DFT results

monoclinic W2NbS5Te (No. 8), nanosheet, 2L
functional: rVV10
density of states within about 0.2 eV of the Fermi energy: 0.398 states/eV per atom

K2CuF8 (C2/m)
functional: r²SCAN
atomic volume: 15.4 Å³ per atom

chalcopyrite AlAgS2, +1.2% equibiaxial strain in (001)
functional: r²SCAN
lowest q = 0 optical phonon frequency ν_opt (minus sign if imaginary): 36.43 cm⁻¹
average lattice thermal conductivity at 300 K: 1.169 W/m·K
phonon thermal conductivity perpendicular to the c-axis at 300 K: 1.219 W/m·K
c-axis component of the lattice thermal conductivity tensor at 300 K: 1.068 W/m·K
average lattice thermal conductivity of the isotopically pure crystal at 300 K: 1.173 W/m·K

orthorhombic MnCr3B4 (No. 25)
functional: r²SCAN
elastic constant C11: 554 GPa
elastic constant C12: 143 GPa
elastic constant C13: 122 GPa
elastic constant C22: 493 GPa
elastic constant C23: 139 GPa
elastic constant C33: 581 GPa

orthorhombic Zn5Ti2Si (No. 55)
functional: r²SCAN
imaginary part of the interband dielectric function at 3 eV: 11
imaginary part of the interband dielectric function at 5 eV: 18

triclinic HgAgI2 (No. 2)
functional: r2SCAN+rVV10
average net Bader charge per Ag atom: 0.31 e
average net Bader charge per Hg atom: 0.30 e
average net Bader charge per I atom: -0.30 e

LaPd5 (P6/mmm), (10-11) surface, ending in half a plane of Pd over Pd and LaPd2
functional: r²SCAN
directionally averaged tensile surface stress: 1.3 N/m

monoclinic Nb2Sn2O7 (No. 12)
functional: r2SCAN + SOC
hole-band spin splitting: 0.00 meV
α (VB spin splitting): 0.00 eV Å
conduction-band spin splitting Δc: 0.00 meV
spin-splitting parameter α of the conduction band: 0.00 eV Å

tetragonal GaCu3Ti2 (No. 123)
functional: GGA-PBEsol
remark: without LO-TO splitting
highest-frequency Γ mode without LO–TO splitting: 245 cm⁻¹

orthorhombic ZrHfP (No. 62)
functional: r²SCAN
maximum ρλ over the transport axes: 30.3 ×10⁻¹⁶ Ω m²

tetragonal UBaRbS4 (No. 107)
functional: r2SCAN+rVV10
shear modulus G: 19.2 GPa
Young's modulus: 50.7 GPa
Poisson's ratio: 0.32
density: 4.57 g/cm3
bulk modulus: 46.8 GPa
universal anisotropy: 2.2

Rb5CuAs2 (P63/mmc)
functional: r2SCAN+rVV10
E_hull: 7 meV/atom
cohesive energy per atom: 2.22 eV atom⁻¹
density: 3.64 g/cm3